{"compound": "ZrTi5", "space_group": "Cmmm", "method": "DFT (r2SCAN)", "orbital-resolved DOS at EF for Zr 4d (eV⁻¹ per Zr atom)": 1.12, "orbital-resolved DOS at EF for Ti 3d (eV⁻¹ per Ti atom)": 1.17}
{"compound": "ordered Ba0.5Sr0.5As", "space_group": "P-62m, #189", "method": "r²SCAN + SOC", "remark": "The undoped crystal's own electrons and holes change the coefficient by 10 μV/K or more up to 10¹⁸ per cm³ at 600 K and up to 10¹⁹ at 900 K, and the second set's often at heavier doping and lower temperature too. Those values, of which some even have their sign reversed, hang on the gap, and on giving electrons and holes the same relaxation time. r2SCAN usually makes a gap too narrow. HSE06 gives these bands a gap of 0.82 eV", "σ/τ (undoped, 300 K) [×10¹⁸ per Ω m s]": 8.3e-05, "σ/τ (undoped, 600 K) [×10¹⁸ per Ω m s]": 0.039, "σ/τ (undoped, 900 K) [×10¹⁸ per Ω m s]": 0.44}
{"compound": "InAu2Mg3Ca2", "space_group": "Cm, #8", "method": "DFT (r2SCAN)", "theoretical VBM–CBM gap [eV]": 0.00}
{"compound": "Ni4Sb3Se5", "space_group": "R3", "method": "DFT (r2SCAN)", "formation enthalpy [eV atom⁻¹]": -0.28}
{"compound": "KI2F12H", "space_group": "I4/mcm, #140", "method": "DFT (r2SCAN)", "remark": "has imaginary modes", "most imaginary phonon frequency [cm⁻¹]": -65, "highest lattice vibrational frequency [cm⁻¹]": 1465, "highest LO phonon frequency at Γ [cm⁻¹]": 1414}
{"compound": "FeTlF6", "space_group": "P-31c, #163", "method": "r²SCAN+U", "absolute value of the spin moment μS at the Fe site (SOC included) [μB]": 4.09}
{"compound": "(0001)-oriented TaNaO2 surface", "space_group": "P63/mmc, #194", "method": "DFT (r2SCAN)", "remark": "may be polar", "surface energy per unit area [J m-2]": 1.80}
{"compound": "N2H8VF5", "space_group": "Pnma, #62", "method": "r²SCAN+U+rVV10", "crystallographic density Dx [g/cm^3]": 2.36}
{"compound": "GaAlFe", "space_group": "Fdd2, #43", "method": "DFT-PBEsol", "incompressibility [GPa]": 159}
{"compound": "Cu3Ru2", "space_group": "I4/mmm, #139", "method": "DFT-PBEsol", "formation enthalpy [eV atom⁻¹]": 0.31}
{"compound": "Ho2Si4CN6", "space_group": "P21/c, #14", "system": "substitutional Al impurity at the Si site (AlSi), at (0.18, 0.23, 0.66), Wyckoff 4e, for the growth condition that minimizes the defect's E_f", "method": "r²SCAN with HSE06 band edges", "remark": "further charges may be stable", "E_f(q = +1, EF = E_VBM) [eV]": 3.01, "E_f(q = 0, EF = E_VBM) [eV]": 2.71, "E_f(q = -1, EF = E_VBM) [eV]": 3.26}
{"compound": "Bi2Mg4O9", "space_group": "P-3c1", "system": "interstitial Bi", "method": "DD-RSH-CAM", "remark": "further charges may be stable", "ε(+4/+3) − Ev [eV]": 1.39, "Ec − ε(+4/+3) [eV]": 2.61, "ε(+3/+2) − Ev [eV]": 2.50, "Ec − ε(+3/+2) [eV]": 1.51}